Calculated properties

* MnP2O7 (P-1): r²SCAN+U total spin moment 0.00 μB/formula unit
* cesium rubidium aluminum arsenide Cs$_{2}$RbAlAs$_{2}$ (Ibam, No. 72): r²SCAN+rVV10 total spin moment 0.00 μB/formula unit
* potassium silver fluoride K$_{2}$AgF$_{6}$ (I4/mmm, No. 139): r2SCAN total spin moment 0.00 μB/formula unit
* PbS$_{4}$SiSr (Pnma, No. 62): r2SCAN total spin moment 0.00 μB/formula unit
* O$_{7}$Ru$_{2}$Tl$_{2}$ pyrochlore: r2SCAN (remark: the magnetic order is undecided) total spin moment 0.00 μB/formula unit
* RbBa3TaO6 (R-3c): r2SCAN total spin moment 0.00 μB/formula unit
* CaBeC (Pnma): r²SCAN+rVV10 total spin moment 0.00 μB/formula unit
* cubic O$_{3}$RuSr: PW91 (remark: not the ground state) total spin moment 1.96 μB/formula unit
* Al$_{2}$BrLiSe$_{3}$ (Cm, No. 8): PBEsol total spin moment 0.00 μB/formula unit
* hafnium niobium nitride Hf$_{4}$NbN$_{5}$ (P6$_{3}$/mmc, No. 194): r2SCAN total spin moment 0.00 μB/formula unit
* FeIO (P2/c, No. 13): B1WC total spin moment 0.00 μB/formula unit
* Ta-W-Co compound Ta$_{3}$W$_{2}$Co (Cmmm, No. 65): r2SCAN (remark: another spin order may be lower) total spin moment 1.3 μB/formula unit
* Co-Ni-Pt compound Co$_{3}$Ni$_{2}$Pt$_{2}$ (C2/m, No. 12): r2SCAN total spin moment 8.05 μB/formula unit
* magnesium iron oxide MgFe$_{4}$O$_{5}$ (C222$_{1}$, No. 20): r²SCAN+U total spin moment 0.00 μB/formula unit
* Mo-Ru-Ni compound Mo$_{2}$Ru$_{3}$Ni (P-6m2, No. 187): r2SCAN (remark: another spin order may be lower) total spin moment 0.78 μB/formula unit
* lithium osmium arsenide LiOsAs (P4/nmm, No. 129): r2SCAN total spin moment 0.00 μB/formula unit
* SrCrF4 (I4/mcm): r2SCAN total spin moment 4.00 μB/formula unit
* NaMn2InTe4 (I-42m): PBE total spin moment 0.00 μB/formula unit
* rubidium tungsten oxide Rb$_{2}$W$_{2}$O$_{7}$ (P2$_{1}$/c, No. 14): r2SCAN total spin moment 0.00 μB/formula unit
* magnesium iron oxide MgFe$_{2}$O$_{4}$ (Fd-3m, No. 227): PBE+U (remark: not the ground state) total spin moment 10.00 μB/formula unit
* silver zinc ruthenium oxide Ag$_{2}$ZnRuO$_{4}$ (C2/c, No. 15): r2SCAN total spin moment 0.00 μB/formula unit
* Fe3Ir (Pmmn): PBEsol (remark: doubtful) total spin moment 0.04 μB/formula unit
* potassium oxide K$_{2}$O (I4$_{1}$/amd, No. 141): r2SCAN total spin moment 0.00 μB/formula unit
* platinum tungsten sulfide Pt$_{31}$WS$_{32}$ (Imm2, No. 44): r2SCAN total spin moment 0.00 μB/formula unit
* magnesium thallium iron fluoride MgTl$_{2}$FeF$_{7}$ (Imma, No. 74): r2SCAN (remark: another spin order may be lower) total spin moment 5.00 μB/formula unit
* MnC2N2SeS (Cm): HSE06 (remark: not the ground state) total spin moment 5.00 μB/formula unit
* LuB2C2 (P4/mbm): r2SCAN total spin moment 0.00 μB/formula unit
* Cl$_{48}$CuK$_{7}$Rb$_{16}$Rh$_{8}$ (Cm, No. 8): HSEsol total spin moment 0.00 μB/formula unit
* Er-Pt-In compound Er$_{2}$Pt$_{2}$In (P4/mbm, No. 127): r²SCAN+SOC (remark: another spin order may be lower) total spin moment 5.68 μB/formula unit
* silver sodium nickel fluoride AgNaNiF$_{4}$ (I4mm, No. 107): PBEsol (remark: another spin order may be lower) total spin moment 2.00 μB/formula unit
* perovskite-type BRh$_{3}$Y (Pm-3m, No. 221): r2SCAN (remark: the magnetic order is undecided) total spin moment 0.54 μB/formula unit
* Ta-Ru-Co compound Ta$_{2}$RuCo (P4/mmm, No. 123): PBEsol (remark: not the ground state; doubtful) total spin moment 1.26 μB/formula unit